## MgZnSSe [P3m1], at 3 GPa
PBEsol results
remark: without LO-TO splitting
ω_max(Γ): 373 cm-1